First-principles data

HSE06, as a correction to r²SCAN+rVV10 predicts that a (001)-oriented surface of Mo2BaO5F4 (No. 4) has a surface ionization energy (HSE06) of 9.17 eV and a HSE06 electron affinity of the most stable surface of 5.40 eV.